Computed values

Ag$_{2}$GeTe$_{4}$ in I-42m by r2SCAN+rVV10 => worst-axis ρ$_{0λ}$ 24.1 ×10⁻¹⁶ Ω m²
AgCuIrF$_{6}$ in P4$_{2}$nm by r2SCAN meta-GGA => worst-axis ρ$_{0λ}$ 366 ×10⁻¹⁶ Ω m², degree of transport spin polarisation -100 %
CrGe in Amm2 by r2SCAN meta-GGA => worst-axis ρ$_{0λ}$ 59.9 ×10⁻¹⁶ Ω m²
Ba$_{5}$Ag$_{2}$Ga in I4/mcm by r2SCAN meta-GGA => worst-axis ρ$_{0λ}$ 60.5 ×10⁻¹⁶ Ω m², degree of transport spin polarisation -10 %
Ba2InSbAs in P21/m by r2SCAN+rVV10 => worst-axis ρ$_{0λ}$ 83.1 ×10⁻¹⁶ Ω m²
Mg$_{3}$Rh$_{4}$Sn in R-3m by r2SCAN meta-GGA => worst-axis ρ$_{0λ}$ 13.9 ×10⁻¹⁶ Ω m²
Nb$_{3}$VB$_{7}$ in Cmcm by r2SCAN meta-GGA => worst-axis ρ$_{0λ}$ 23.5 ×10⁻¹⁶ Ω m²
Sc3Rh2Al9 in Immm by r2SCAN meta-GGA => worst-axis ρ$_{0λ}$ 32.7 ×10⁻¹⁶ Ω m²
SrCo$_{3}$P$_{2}$ in C2/m by r2SCAN meta-GGA => worst-axis ρ$_{0λ}$ 73.9 ×10⁻¹⁶ Ω m², degree of transport spin polarisation 17 %
Ca3Pd4Zn2 in C2/m by r2SCAN meta-GGA => worst-axis ρ$_{0λ}$ 22.8 ×10⁻¹⁶ Ω m²
Mg$_{2}$Co$_{2}$Al in Immm by r2SCAN meta-GGA => worst-axis ρ$_{0λ}$ 33.0 ×10⁻¹⁶ Ω m²
ScRuP in P-62m by r2SCAN meta-GGA => worst-axis ρ$_{0λ}$ 95.1 ×10⁻¹⁶ Ω m²
VAsO$_{2}$ in C2/m by r2SCAN+U => worst-axis ρ$_{0λ}$ 146 ×10⁻¹⁶ Ω m²
Mn$_{2}$Ni$_{5}$Al in Fmmm by r2SCAN meta-GGA => worst-axis ρ$_{0λ}$ 21.8 ×10⁻¹⁶ Ω m²
CaCu$_{6}$Zn$_{6}$ in Immm by r2SCAN meta-GGA => worst-axis ρ$_{0λ}$ 14.0 ×10⁻¹⁶ Ω m²
Fe$_{3}$Co$_{5}$ in Fmmm by r2SCAN meta-GGA => worst-axis ρ$_{0λ}$ 7.26 ×10⁻¹⁶ Ω m², degree of transport spin polarisation 60 %
Cu2PdSiS4 in I-42m by r2SCAN meta-GGA => worst-axis ρ$_{0λ}$ 51.8 ×10⁻¹⁶ Ω m²
La$_{3}$Ir$_{2}$PdSn$_{3}$ in P-62m by r2SCAN meta-GGA => worst-axis ρ$_{0λ}$ 40.5 ×10⁻¹⁶ Ω m²
Y3Ru2Zn3 in Cmcm by r2SCAN meta-GGA => worst-axis ρ$_{0λ}$ 27.0 ×10⁻¹⁶ Ω m²
Ca2Cu2Al3 in C2/m by r2SCAN meta-GGA => worst-axis ρ$_{0λ}$ 22.0 ×10⁻¹⁶ Ω m²
Ca2LaPt9 in R-3m by r2SCAN meta-GGA => worst-axis ρ$_{0λ}$ 27.3 ×10⁻¹⁶ Ω m²
CaY$_{3}$Ir$_{8}$ in R3m by r2SCAN meta-GGA => worst-axis ρ$_{0λ}$ 18.1 ×10⁻¹⁶ Ω m²
Sr$_{2}$ScNi$_{9}$ in R-3m by r2SCAN meta-GGA => worst-axis ρ$_{0λ}$ 26.4 ×10⁻¹⁶ Ω m², degree of transport spin polarisation 0.0 %
Ho-Fe-Ga compound HoFe₆Ga₆ in No. 71 by r2SCAN meta-GGA => worst-axis ρ$_{0λ}$ 28.9 ×10⁻¹⁶ Ω m², degree of transport spin polarisation 67 %
CoBe3 in I4/mmm by r2SCAN meta-GGA => worst-axis ρ$_{0λ}$ 32.1 ×10⁻¹⁶ Ω m², degree of transport spin polarisation 100 %
Zr$_{3}$Ir$_{2}$AuAl$_{3}$ in P-62m by r2SCAN meta-GGA => worst-axis ρ$_{0λ}$ 186 ×10⁻¹⁶ Ω m²
Ta5Nb4Rh2 in C2/m by r2SCAN meta-GGA => worst-axis ρ$_{0λ}$ 20.1 ×10⁻¹⁶ Ω m²
LaY$_{2}$Al$_{3}$ in P4/mmm by r2SCAN meta-GGA => worst-axis ρ$_{0λ}$ 39.8 ×10⁻¹⁶ Ω m²
La$_{2}$Rh$_{2}$CuGe$_{3}$ in Amm2 by r2SCAN meta-GGA => worst-axis ρ$_{0λ}$ 23.7 ×10⁻¹⁶ Ω m²
V5Ge in Cmmm by r2SCAN meta-GGA => worst-axis ρ$_{0λ}$ 21.2 ×10⁻¹⁶ Ω m²
La2Sc2Sb2P in I4/mmm by r2SCAN+rVV10 => worst-axis ρ$_{0λ}$ 29.6 ×10⁻¹⁶ Ω m²
HfNi$_{5}$Pt$_{6}$ in Cmmm by r2SCAN meta-GGA => worst-axis ρ$_{0λ}$ 12.2 ×10⁻¹⁶ Ω m², degree of transport spin polarisation 38 %